First-principles data

[r2SCAN shifted to the HSE06 gap] Y3SbO3 (space group C2/m): index of refraction for b-polarized light (589 nm) = 3.17, refractive index at 589 nm for light polarized at 14° to a = 2.84, RI at 589 nm (43° from the c axis) = 3.14
[r2SCAN meta-GGA] Hf3CoIn (space group P21/m, no. 11): imaginary part of the interband dielectric function at 3 eV = 17, imaginary part of the interband dielectric function at 5 eV = 8.8
[r2SCAN with spin–orbit coupling] SrInAsO (space group P63mc, no. 186): undoped Seebeck coefficient at 900 K in the density-of-states scattering model = -722 μV K⁻¹
[r2SCAN meta-GGA] CaZn2WN4 (space group Pmn21, no. 31): ε(0) = 12.4
[r2SCAN meta-GGA] AgRhSnS4 (space group Imma, no. 74): B/G ratio = 2.54, longitudinal wave velocity = 4.98 km/s, vt = 2.53 km/s, mean sound velocity vm = 2.84 km/s, Debye temperature TD = 310 K, κ_min = 0.75 W/mK
[PET-OMat-S (machine-learned potential)] Zn2SSe (space group I-42d, no. 122): volume per atom = 21.8 A^3/atom
[r2SCAN with HSE06 band edges] AgCuAl2Se4 (space group I-42m, no. 121), Gd replacing Ag, in the growth that favours it most: defect formation energy at mid-gap = 2.22 eV
[HSEsol] NiPtAl4 (space group Pmmn), 2 + 2 superlattice: density of states within about 0.4 eV of the Fermi energy = 0.330 states/eV per atom
[HSE06 with spin–orbit coupling] Ruddlesden-Popper Sr2TiO4 (space group I4/mmm), electrons: maximum PF/τ at room temperature = 9.3 ×10¹⁰ W/(m K² s), maximum PF/τ at 600 K = 18 ×10¹⁰ W/(m K² s), maximum PF/τ at 900 K = 26 ×10¹⁰ W/(m K² s)
[r2SCAN meta-GGA] K2HgTiO4 (space group C2, no. 5): formation energy from the elements = -2.04 eV per atom
[r2SCAN meta-GGA] TiFeAl (space group Cmcm, no. 63): Ti atomic magnetic moment μ(Ti) = -0.62 μ_B, Fe atomic magnetic moment μ(Fe) = 2.24 μ_B
[r2SCAN+rVV10] MoSi2-type OsAl2: magnetic moment = 0.00 μ_B/atom
[r2SCAN+U shifted to the HSE06 gap] AgNi2IO6 (space group R3, no. 146): calculated excess of the optical onset over the energy gap = 0.50 eV, energy at which direct absorption first reaches 10 per micrometre = 3.10 eV, direct-transition absorption coefficient α(589 nm) = 0.20 per μm, limiting efficiency of a 0.5-micrometre-thick solar cell based on the direct absorption spectrum = 12.6 %
[r2SCAN+DMFT at 600 K with a fixed double counting, paramagnetic] Y2Fe2Pd (space group I4/mmm), double counting: fixed, bands: r2scan, kelvin: 600: calculated paramagnetic-phase band gap from dynamical mean-field theory = 0.0 eV, DMFT long-time local moment along one axis in the paramagnetic state, maximum over sites = 1.77 μ_B, maximum root-mean-square z component of the instantaneous local moment in DMFT = 2.33 μ_B
[HSE06 hybrid DFT] Ti3Au (space group P4/mmm, no. 123), +2% biaxial strain in the (001) plane: calculated band gap = 0.00 eV [measured: unstrained Ti3Au (A15, Pm-3n): band gap 0 eV (a metal, no gap)]
[a learned potential] amorphous Si81Mg14Y5 oxynitride with 39% N: density = 2.843 g/cm^3, atomic number density ρ0 = 80.409 atoms/nm³, mean cationic coordination number = 4.215
[r2SCAN meta-GGA] orthorhombic Sr2Ge (space group Pnma, no. 62), at 300 K: median mean free path of heat carriers = 9.2 nm, median phonon group velocity (heat-carrying modes) = 1.7 km/s, median lifetime of the phonons responsible for heat conduction = 5.8 ps
[r2SCAN meta-GGA] Zr3CoNiRhAl3 (space group P-6): magnitude of the Co quadrupole coupling constant = 97.8 MHz, highest NQR transition frequency for Co = 21.0 MHz, EFG Vzz (Ni) = 3.02 ×10²¹ V/m², Ni-site field-gradient asymmetry parameter = 0.00, magnitude of the Ni quadrupole coupling constant = 11.8 MHz, highest NQR transition frequency for Ni = 5.91 MHz
[r2SCAN meta-GGA] cubic Laves phase GdPt2: μ_0M_s = 1.47 T, DOS spin polarization at EF = 15 % [measured: saturation moment per atom 2.26 μB]
[r2SCAN meta-GGA] AgF2 (space group P41212, no. 92): max. AM spin splitting = 0.20 eV, average altermagnetic spin splitting = 0.064 eV, altermagnetic (AM) stabilisation energy ΔE = min(E_non-AM) − min(EAM) = 1.7 meV per magnetic atom
[HSE06 hybrid DFT] NH4BC4N4 (space group I41/a, no. 88): calculated min. direct gap = 7.77 eV, bandgap calculated with spin–orbit coupling (SOC) = 7.74 eV
[r2SCAN meta-GGA] VMnFeSi (space group F-43m, no. 216), (1 0 0) facet, top layer VSi, then MnFe and, on the other side, top layer MnFe, then VSi: mean surface energy γ = 3.92 J m-2, average isotropic surface stress (positive = tensile) = 4.4 N/m
[r2SCAN+rVV10 with HSE06 band edges] Y3Au3Bi4 (space group I-43d, no. 220), C replacing Bi, in the growth that favours it most: defect formation energy at mid-gap = 4.34 eV
[r2SCAN meta-GGA] Mg2InIrO6 (space group R3, no. 146): B/G ratio = 2.20, longitudinal wave velocity = 6.35 km/s, vt = 3.38 km/s, mean sound velocity vm = 3.77 km/s, Debye temperature TD = 504 K, κ_min = 1.5 W/mK
[DFT-LDA] SbSeCl (space group P63mc, no. 186), freestanding sheet, 2 layers: cleavage energy = 0.21 J m-2
[r2SCAN+rVV10] In(101) [I4/mmm]/YCu5(0001) [P6/mmm] junction: interface separation energy = 2.29 J m-2, shortest film–substrate distance = 2.71 angstrom, ΔΦ (film relative to the substrate) = -0.637 eV
[HSE06 hybrid DFT] C4H3BrO4 (space group P-1, no. 2): calculated band gap = 3.85 eV
[r2SCAN meta-GGA] SrMg4Ag (space group Pmma, no. 51): elastic shear modulus = 20.0 GPa, E-modulus = 50.5 GPa, transverse contraction ratio = 0.26, density = 3.11 g/cm^3, K = 35.2 GPa, AU = 1.0
[DFT (PBEsol)] NaAgTa2N4 (space group C2, no. 5), I-4 order (remark: doubtful: it relaxed to a cell whose proportions differ from the given one's by over 8%): calculated band gap = 1.57 eV
[r2SCAN shifted to the HSE06 gap with spin–orbit coupling] Pb2YSbO6 (space group Fm-3m, no. 225): energy at which direct absorption first reaches 10 per micrometre = 3.90 eV, direct-transition absorption coefficient α(589 nm) = 0.00 per μm, limiting efficiency of a 0.5-micrometre-thick solar cell based on the direct absorption spectrum = 2.4 %
[DFT (PBEsol)] Pd4Au3 (space group Immm): magnetic moment = 0.00 μ_B/atom
[r2SCAN+U] AgMo3O10 (space group P2/c, no. 13): density = 4.80 g/cm^3, energy above the lowest-energy combination of other phases = 54 meV atom⁻¹